Computed values

Within r2SCAN, trigonal Ti₄Ga₂CN (space group P-3m1) is found to have a nearest neighbours (Ti–N) of 2.09 Å, a nearest neighbours (Ti–C) of 2.10 Å and a nearest neighbours (Ti–Ga) of 2.78 Å.
Within r²SCAN+rVV10, trigonal MgSn₄As₅ (space group P3m1) is found to have a nearest neighbours (Mg–As) of 2.47 Å and a nearest neighbours (Sn–As) of 2.52 Å.
RbLiLaBr5 (space group C2/c) was studied in r²SCAN+rVV10, where its nearest neighbours (Li–Br) equals 2.50 Å, its nearest neighbours (La–Br) equals 2.93 Å and its nearest neighbours (Rb–Br) equals 3.35 Å.
monoclinic Ca₅Ir₂Zn₅ (space group C2/m) was studied in r2SCAN, where its nearest neighbours (Ir–Zn) equals 2.46 Å, its nearest neighbours (Zn–Zn) equals 2.74 Å, its nearest neighbours (Ca–Ir) equals 2.98 Å and its nearest neighbours (Ca–Zn) equals 2.98 Å.
Ca5Sn2Bi2 (space group Cmce) was studied in r²SCAN+rVV10, where its nearest neighbours (Sn–Sn) equals 2.83 Å and its nearest neighbours (Ca–Bi) equals 3.23 Å.
monoclinic Li₂NiO₃ (space group C2/m) was studied in r²SCAN+U, where its nearest neighbours (Ni–O) equals 1.87 Å and its nearest neighbours (Li–O) equals 1.98 Å.
rhombohedral Rb₄CaCl₆ (space group R-3c) was studied in r²SCAN+rVV10, where its nearest neighbours (Ca–Cl) equals 2.73 Å and its nearest neighbours (Rb–Cl) equals 3.21 Å.
monoclinic Sc₃NpS₆ (space group P2₁/m) was studied in r2SCAN, where its nearest neighbours (Sc–S) equals 2.51 Å and its nearest neighbours (Np–S) equals 2.83 Å.
rhombohedral NdRhH₆ (space group R-3m) was studied in r2SCAN, where its nearest neighbours (Rh–H) equals 1.64 Å and its nearest neighbours (Nd–H) equals 2.52 Å.
Within r²SCAN+rVV10, tetragonal RbLiBeTe₂ (space group I-4m2) is found to have a nearest neighbours (Be–Te) of 2.60 Å, a nearest neighbours (Li–Te) of 2.60 Å and a nearest neighbours (Rb–Te) of 3.75 Å.
monoclinic C₃₀H₃₂Cl₂Cu₂N₆O₂S₂ (space group C2/m) was studied in r²SCAN+rVV10, where its nearest neighbours (H–C) equals 1.08 Å, its nearest neighbours (N–C) equals 1.35 Å, its nearest neighbours (C–C) equals 1.38 Å, its nearest neighbours (O–S) equals 1.50 Å, its nearest neighbours (N–Cu) equals 1.97 Å and its nearest neighbours (Cu–Cl) equals 2.39 Å.
triclinic Li₅Ti₂V₅O₁₂ (space group P1) was studied in r²SCAN+U, where its nearest neighbours (Ti–O) equals 1.93 Å, its nearest neighbours (Li–O) equals 1.99 Å and its nearest neighbours (V–O) equals 2.02 Å.
Y3HfAl8 (space group R3m) was studied in r2SCAN, where its nearest neighbours (Al–Al) equals 2.69 Å, its nearest neighbours (Y–Al) equals 3.15 Å and its nearest neighbours (Hf–Al) equals 3.16 Å.
monoclinic RbCuCl₄ (space group C2/c) was studied in r²SCAN+rVV10, where its nearest neighbours (Cu–Cl) equals 2.16 Å and its nearest neighbours (Rb–Cl) equals 3.33 Å.
monoclinic Fe₂CoNi₈ (space group C2/m) was studied in r2SCAN, where its nearest neighbours (Ni–Ni) equals 2.46 Å and its nearest neighbours (Fe–Co) equals 2.47 Å.
Within r2SCAN, rhombohedral Mg₂Ta₂Ir₃ (space group R-3m) is found to have a nearest neighbours (Ta–Ir) of 2.61 Å and a nearest neighbours (Mg–Ir) of 2.81 Å.
Within r2SCAN, YCoRu2Ga4 (space group R-3m) is found to have a nearest neighbours (Co–Ga) of 2.43 Å, a nearest neighbours (Ru–Ga) of 2.50 Å and a nearest neighbours (Y–Ga) of 2.98 Å.
YCu3S3 (space group R-3) was studied in r2SCAN, where its nearest neighbours (Cu–S) equals 2.31 Å and its nearest neighbours (Y–S) equals 2.74 Å.
Within r2SCAN, tetragonal CaCu₂BS₄ (space group I-42m) is found to have a nearest neighbours (B–S) of 1.92 Å, a nearest neighbours (Cu–S) of 2.32 Å and a nearest neighbours (Ca–S) of 2.88 Å.
Within r2SCAN, Zr4AgAu (space group P4/mmm) is found to have a nearest neighbours (Zr–Au) of 2.99 Å and a nearest neighbours (Zr–Ag) of 3.02 Å.
monoclinic SrCu₃As₂ (space group C2/m) was studied in r2SCAN, where its nearest neighbours (Cu–As) equals 2.41 Å and its nearest neighbours (Sr–As) equals 3.16 Å.
triclinic CaV₄O₄(PO₄)₄ (space group P-1) was studied in r²SCAN+U, where its nearest neighbours (P–O) equals 1.52 Å, its nearest neighbours (V–O) equals 1.66 Å and its nearest neighbours (Ca–O) equals 2.20 Å.
Within r2SCAN, rhombohedral Sc₂Hf₃Zn₂ (space group R3m) is found to have a nearest neighbours (Hf–Zn) of 2.76 Å, a nearest neighbours (Hf–Hf) of 2.78 Å and a nearest neighbours (Sc–Zn) of 2.83 Å.
orthorhombic Au₂SnSb (space group Pmmm) was studied in r2SCAN, where its nearest neighbours (Au–Sb) equals 2.85 Å and its nearest neighbours (Au–Sn) equals 2.85 Å.